crystal  system  functional  remark  binding energy (positive if they attract) (Fermi level at the valence band's top) [eV]
α-Al2O3  O(i)–O(i) center  HSE06  the host may rearrange around O_i(+2)  0.08